DFT results

According to r2SCAN+rVV10, CaPd3O7 [R-3] has a bulk modulus of 97 GPa.
According to r2SCAN+rVV10, InSbSe2 [R-3m, No. 166] has a bulk modulus of 44 GPa.
According to r2SCAN+U, InWO4 [Cmmm, No. 65] has a bulk modulus of 214 GPa.
According to r2SCAN meta-GGA, Au5In2Ga [P1, No. 1] has a bulk modulus of 85 GPa.
According to HSE06 hybrid DFT, YGaH6 [Fm-3m, No. 225] has a bulk modulus of 47 GPa.
According to r2SCAN+rVV10, SO3 [P21/c] has a bulk modulus of 17 GPa.
At the r2SCAN meta-GGA level, NiIr3 [C2/m] shows a bulk modulus of 319 GPa.
At the r2SCAN meta-GGA level, ScPd5As [P4/mmm, No. 123] shows a bulk modulus of 160 GPa.
At the r2SCAN meta-GGA level, Ni2SnP [Pnma, No. 62] shows a bulk modulus of 140 GPa.
According to r2SCAN meta-GGA, TiNbFe4 [F-43m, No. 216] has a bulk modulus of 158 GPa.
At the r2SCAN meta-GGA level, MgGaAlS4 [Imma, No. 74] shows a bulk modulus of 88 GPa.
According to r2SCAN meta-GGA, Bi2OS2 [Cmc21, No. 36] has a bulk modulus of 47 GPa.
According to PET-OMat-S (machine-learned potential), SnReS4 [Pmma, No. 51] has a bulk modulus of 39 GPa.
According to r2SCAN meta-GGA, FeCoNi6 [P4/mmm, No. 123] has a bulk modulus of 213 GPa.
At the HSE12 level, Sr2Ir2AlSi [P4mm, No. 99] shows a bulk modulus of 46 GPa.
At the r2SCAN meta-GGA level, Ba4HfN4 [P-1, No. 2] shows a bulk modulus of 58 GPa.